Simulation summary

r²SCAN+U predicts that AlWO4 in No. 65 has a hole mass parallel to the c-axis of 0.76 m_e, a m*_h,b of 13 m_e and an a-axis hole effective mass of 40 m_e.